r²SCAN gives LiSrNpN3 (space group Cmcm) a ρ_calc of 7.53 g/cm³ and a cohesion energy of 4.88 eV per atom. r²SCAN gives CsMnCoAs2 (space group P4/mmm) a ρ_calc of 5.53 g/cm³, a formation energy with respect to competing phases of 21 meV atom⁻¹, a cohesion energy of 3.35 eV per atom and a density of states at the Fermi level of 0.44 per eV per atom. r2SCAN+rVV10 predicts that Na4ZnPCl3 (space group P4/nmm) has a ρ_calc of 2.62 g/cm³, a formation energy with respect to competing phases of 17 meV atom⁻¹ and a cohesion energy of 3.11 eV per atom. GGA-PBE predicts that La2AlGe (space group I-4m2) has a ρ_calc of 5.61 g/cm³, a formation energy with respect to competing phases of 43 meV atom⁻¹, a cohesion energy of 4.54 eV per atom and a density of states at the Fermi level of 0.79 per eV per atom. r²SCAN predicts that half-Heusler YPtBi has a ρ_calc of 10.87 g/cm³, a formation energy with respect to competing phases of -173 meV atom⁻¹, a cohesion energy of 5.20 eV per atom and a density of states at the Fermi level of 0.01 per eV per atom. r2SCAN+U gives MgNiO2 (space group R-3m) a ρ_calc of 5.18 g/cm³ and a formation energy with respect to competing phases of 8 meV atom⁻¹. r2SCAN+rVV10 gives Cs2ZnSiTe4 (space group I-42m) a ρ_calc of 5.02 g/cm³, a formation energy with respect to competing phases of 13 meV atom⁻¹ and a cohesion energy of 3.02 eV per atom. r²SCAN predicts that HfTc2Si (space group Fm-3m) has a ρ_calc of 11.24 g/cm³, a formation energy with respect to competing phases of 277 meV atom⁻¹ and a density of states at the Fermi level of 1.00 per eV per atom. r2SCAN+U gives Li3CoF5 (space group P-1) a ρ_calc of 3.28 g/cm³ and a formation energy with respect to competing phases of 40 meV atom⁻¹. GGA-PBE gives Li2OH3F3 (space group Cmc2_1) a ρ_calc of 1.77 g/cm³, a formation energy with respect to competing phases of 21 meV atom⁻¹ and a cohesion energy of 3.86 eV per atom. r²SCAN predicts that AgTe2 (space group C2/m) has a ρ_calc of 7.18 g/cm³, a formation energy with respect to competing phases of 60 meV atom⁻¹, a cohesion energy of 2.46 eV per atom and a density of states at the Fermi level of 0.44 per eV per atom. r2SCAN+rVV10 gives Rb2SnTe5 (space group I4/mcm) a ρ_calc of 5.27 g/cm³, a formation energy with respect to competing phases of -25 meV atom⁻¹ and a cohesion energy of 2.87 eV per atom. Experiment gives Rb2SnTe5 (tetragonal) a density of 5.31 g/cm³ (X-ray density). rev-vdW-DF2 gives PbI2 (space group Pmmn) a ρ_calc of 5.87 g/cm³ and a formation energy with respect to competing phases of 45 meV atom⁻¹. In experiments on PbI2 (hexagonal, P-3m1), the density is 6160 kg/m³ (298 K). r2SCAN+U+rVV10 gives KLiMn2O4 (space group Cmcm) a ρ_calc of 4.20 g/cm³ and a formation energy with respect to competing phases of 21 meV atom⁻¹. r²SCAN predicts that YRh2Zn3 (space group Cmmm) has a ρ_calc of 8.30 g/cm³, a formation energy with respect to competing phases of 20 meV atom⁻¹ and a density of states at the Fermi level of 0.42 per eV per atom. GGA-PBE predicts that V4FeP3 (space group P6322) has a ρ_calc of 5.99 g/cm³, a formation energy with respect to competing phases of 146 meV atom⁻¹, a cohesion energy of 5.32 eV per atom and a density of states at the Fermi level of 0.88 per eV per atom.